Simulation summary

Crystal & Space group & Theory & Remark & Result \\
\hline
PrYO2F2 & R3m & HSE06 & another spin order may be lower & total spin moment 2.00 μB per formula unit \\
La5Te5S2 & C2/m & r²SCAN+rVV10 & - & net magnetic moment 0.00 μB/formula unit \\
Zr₁₂CdCa₇O₃₂ & #8 & r²SCAN & - & total spin moment 0.00 μB per formula unit \\
SrCoP₂O₈ & #12 & r²SCAN+U & - & magnetic moment 0.00 μB per formula unit \\
Cr₂GeSe₄ & #62 & r²SCAN & - & magnetic moment 6.01 μB/formula unit \\
IrSrF₆ & #148 & HSE06 & - & total spin moment per formula unit 1.00 μB \\
Pb₂NiCoZr₂ & #115 & optB88-vdW & another spin order may be lower & magnetic moment 0.72 μB per formula unit \\
WSc₂O₆ & #136 & r²SCAN & - & magnetic moment 0.00 μB per formula unit \\